Calculated properties

With HSE06, we obtain for a vacancy of In next to interstitial F in bixbyite In2O3 (space group Ia-3) (remark: v_In–F_i(0) can rearrange into a lower defect; the host may rearrange around v_In–F_i(0); v_In–F_i can rearrange into a lower defect; F_i can rearrange into a lower defect) an association energy for Fermi level in the middle of the gap (energy released on pairing) of 0.84 eV and an association energy for neutral defects (energy released on pairing) of 1.15 eV.
Calculations on the Hf_La–Sr_La complex in hexagonal lanthanum(III) oxide with HSE06 yield an association energy for Fermi level in the middle of the gap (energy released on pairing) of 0.20 eV.
Calculations on the v_Ga–H_i complex in InGaZnO4 (indium gallium zinc oxide) (space group P2/m) (alloy with ordered site occupancy) with r2SCAN (remark: v_Ga can rearrange into a lower defect) yield an association energy for v_Ga′′′ + H_i^• → (v_Ga-H_i)′′ (energy released on pairing) of 2.72 eV.
Calculations on Na on Sn's site next to Y on Sn's site in alpha-SnO (space group P4/nmm) with r2SCAN yield an association energy for Na_Sn′ + Y_Sn^• → (Na_Sn-Y_Sn)^× (energy released on pairing) of 0.23 eV.